First-principles data

r²SCAN+U gives Sr$_2$NiTeO$_6$ (space group I4/m) a Néel temperature T$_N$ of 40 K, a T$_{MF}$ of 59 K, a Curie–Weiss θ of -105 K, an energy span of the magnon dispersion of 22 meV, a spin-wave velocity v$_{sw}$ (maximum) of 13 km s⁻¹ and a minimum spin-wave velocity of 6.1 km s⁻¹. When Sr2NiTeO6 (monoclinic double perovskite, C2/m) is measured, the Néel temperature is 35 K (powder). When Sr2NiTeO6 (phase not stated) is measured, the Curie-Weiss temperature is -210 K (nanostructure, nanocrystalline sample, magnetic susceptibility).